Rb2CoTe3O12 (R-3m) by r2SCAN+U => net magnetic moment 0.00 μB/formula unit
Ag2CuF4 (P21/c) by DFT-PBE => net magnetic moment 0.00 μB/formula unit
WTiV2O8 (Cmmm) by DFT (LDA) (remark: another spin order may be lower) => net magnetic moment 2.83 μB/formula unit
HgGa2Se2 (P63/mmc) by HSE06+D3 => net magnetic moment 0.00 μB/formula unit